First-principles data

| Crystal | Space group | Method | Result |
|---|---|---|---|
| Sc2Zr3C4 | C2/m | DFT-PBEsol | volume of the unit cell 255.1 Å³; number of formula units Z 2; volume per atom 14.17 Å³ |
| Li3AuBr4 | I4/mmm | DFT-PBE | volume of the unit cell (16 atoms) 363.5 Å³; volume per atom 22.72 Å³ |
| EuBi2O4I | P4/mmm | hybrid DFT (HSE06) | volume of the unit cell 149.7 Å³; number of formula units Z 1 |
| CuZr2Sb3 | P-4m2 | SCAN+rVV10 | volume of the unit cell 129.5 Å³; number of formula units Z 1 |
| Na2MgTiS4 | I-42m | DFT-PBEsol | volume of the unit cell (Z = 2) 325.3 Å³ |
| Cr2TiTa2C5 | R3m | SevenNet-l3i5 (machine-learned potential) | volume of the unit cell (hexagonal axes) 298.0 Å³; number of atoms in the cell 30 |
| SrCu2SiS4 | I-42m | hybrid DFT (HSE06) | volume of the unit cell 320.5 Å³; number of formula units Z 2 |
| MgZr2Ga2 | P4/mbm | DFT (r2SCAN) | volume of the unit cell 193.0 Å³; number of formula units Z 2; volume per atom 19.30 Å³ |
| InZn | I41/amd | DFT-PBEsol | volume of the unit cell 159.1 Å³; number of formula units Z 4 |
| CdInAlTe4 | I-4 | DFT-PBEsol | volume of the unit cell (14 atoms) 467.8 Å³; volume per atom 33.42 Å³ |
| Sn5Si4C | Imm2 | DFT (r2SCAN) | volume of the unit cell (20 atoms) 485.0 Å³ |
| Cu5InTe4 | Cm | r²SCAN+rVV10 | volume of the unit cell 918.0 Å³; number of atoms in the cell 40 |
| NbWCN | Pmn21 | DFT (r2SCAN) | volume of the unit cell (8 atoms) 85.36 Å³ |
| Rb4TeSe | P4/mmm | HISS+SOC | volume of the unit cell 284.2 Å³; number of formula units Z 1 |
| betaII-trilithium vanadate | - | DFT (r2SCAN) | volume of the unit cell (16 atoms) 167.5 Å³; volume per atom 10.47 Å³ |
| Sn4As7N | R3 | vdW-DF2 | volume of the unit cell (hexagonal axes) 992.2 Å³; number of atoms in the cell 36; volume per atom 27.56 Å³ |
| Tl2MnSnS4 | I-42m | CAM-B3LYP | volume of the unit cell 433.6 Å³; number of atoms in the cell 16 |
| TaNbMo2C3 | R3m | DFT (r2SCAN) | volume of the unit cell (hexagonal axes, Z = 3) 248.6 Å³; volume per atom 11.84 Å³ |
| Sc3Pt8Ga19 | P63/mmc | DFT (r2SCAN) | volume of the unit cell (Z = 2) 1010 Å³; volume per atom 16.84 Å³ |
| Ca3Al2Hf2SiO12 | I41/acd | hybrid DFT (HSE06) | volume of the unit cell 1926 Å³; number of formula units Z 8 |
| BaCO3 (barium carbonate) | R3m | MACE-MPA-0 (machine-learned potential) | volume of the unit cell (hexagonal axes, Z = 3) 241.8 Å³ |
| Hf3ZrH8 | I4/mmm | PET-OMAD-S (machine-learned potential) | volume of the unit cell 206.3 Å³; number of atoms in the cell 24; volume per atom 8.596 Å³ |
| Cr3O8 | Pnnm | DFT (r2SCAN) | volume of the unit cell 306.5 Å³; number of atoms in the cell 22 |
| SrMgO2 | P3121 | mBEEF | volume of the unit cell (Z = 3) 185.3 Å³ |
| Y2Zr2PbSb | Imma | DFT-PBEsol | volume of the unit cell (Z = 4) 606.9 Å³ |
| SrCaGe2TeS3 | Pm | PET-OMat-S (machine-learned potential) | volume of the unit cell 214.3 Å³; number of formula units Z 1 |
| Ba2Ag2Cd2S5 | C2/m | DFT-PBEsol | volume of the unit cell (Z = 2) 514.6 Å³ |
| defect chalcopyrite cadmium selenogallate | I-4 | DFT-PBEsol | volume of the unit cell (Z = 2) 353.8 Å³ |
| SrAg5Zn | I-4m2 | DFT (r2SCAN) | volume of the unit cell 277.3 Å³; number of atoms in the cell 14; volume per atom 19.81 Å³ |
| Cu2GaSbSe4 | I-42m | r²SCAN+rVV10 | volume of the unit cell (Z = 2) 382.5 Å³ |
| CdNi2AuN | P4/mmm | PET-OMat-S (machine-learned potential) | volume of the unit cell (5 atoms) 67.54 Å³; volume per atom 13.51 Å³ |
| Cs2SnF6 (cesium hexafluorostannate(IV)) | Fm-3m | DFT-PBEsol | volume of the unit cell 765.1 Å³; number of formula units Z 4 |